At the GGA-PBEsol level, Ti3NbC4 [Pm-3m] (remark: doubtful) shows an energy of mixing ΔE_mix (reference states: TiC and NbC, both in space group Fm-3m) of -30.58 meV/atom.